Simulation summary

Q: What does r²SCAN give for MoSi2-type Ti₂Zn?
A: The ρa(300 K) is 41 μΩ·cm and the resistivity parallel to c at 300 K is 57 μΩ·cm.

Task: estimate the PBEsol with spin–orbit coupling result for D023 Al₃Hf.
Answer: ρa(300 K) 9.8 μΩ·cm and resistivity parallel to c at 300 K 20 μΩ·cm
In the lab, Al3Hf (I4/mmm) shows a resistivity of 16.8 μΩ cm (293 K).

Q: What does GGA-PBEsol give for η-Mn₃N₂?
A: The ρa(300 K) is 46 μΩ·cm and the resistivity parallel to c at 300 K is 220 μΩ·cm.

Task: estimate the r²SCAN result for Sc8Te in P-62m.
Answer: ρa(300 K) 280 μΩ·cm and resistivity parallel to c at 300 K 44 μΩ·cm

Task: estimate the r²SCAN result for orthorhombic OSc in Pmmn.
Answer: ρa(300 K) 25 μΩ·cm, 300 K resistivity in the b direction 95 μΩ·cm and resistivity parallel to c at 300 K 44 μΩ·cm